Computed values

When Sn4HgSe5 (I4/m) is calculated with r2SCAN, the unit cell volume (20 atoms) is 531.6 Å³. When Be4SeS3 (Amm2) is calculated with TM, the unit cell volume (16 atoms) is 248.2 Å³ and the volume per atom is 15.51 Å³. When gallium aluminum antimonide (Ga2AlSb3) (P3m1) is calculated with PBEsol, the unit cell volume is 171.9 Å³ and the number of atoms in the cell is 6. We ran r²SCAN+U on calcium nickel manganese oxide (CaNi3Mn4O12) (Im-3) and found that its unit cell volume is 377.2 Å³ and its number of formula units Z is 2. When aluminum zirconium sulfide (Al2ZrS5) (P2_1/m) is calculated with r²SCAN+rVV10, the unit cell volume (16 atoms) is 352.5 Å³ and the volume per atom is 22.03 Å³. We ran r2SCAN on magnesium cadmium telluride (Mg2Cd3Te5) (R3m) and found that its unit cell volume (hexagonal axes, 30 atoms) is 1041 Å³. When hafnium vanadium phosphide (Hf3VP4) (P3m1) is calculated with PET-OMat-S (machine-learned potential), the unit cell volume (8 atoms) is 136.1 Å³ and the volume per atom is 17.02 Å³. When strontium calcium chromium oxide (Sr2Ca3Cr2O7) (Immm) is calculated with r2SCAN, the unit cell volume is 387.5 Å³ and the number of formula units Z is 2.